Computed values

DFT (PBEsol) gives Cs1 O6 Sc1 Se2 (space group Pnma) a formation energy of -1.8 eV per atom. optB88-vdW predicts that Pt1 Ta1 (space group Pmma) has a formation energy of -0.7 eV per atom. DFT (r2SCAN) predicts that Na1 O21 Ra3 Ta3 Ti5 (space group Cmc21) has a formation energy of -3.2 eV per atom. r2SCAN+rVV10 gives BiSc2O5 (space group P21/c) a formation energy of -2.9 eV per atom. DFT (r2SCAN) gives Fe2 Mn10 Y1 (space group C2221) a formation energy of 0.0 eV per atom. MACE-MPA-0 (machine-learned potential) gives Nb2 Ru1 Ti2 (space group R-3m) a formation energy of -0.2 eV per atom. DFT (r2SCAN) predicts that Ag3 Hg2 In3 Te8 (space group P-4) has a formation energy of -0.3 eV per atom. DFT (PBEsol) predicts that ZrTiRuN3 (space group P312) has a formation energy of -1.1 eV per atom.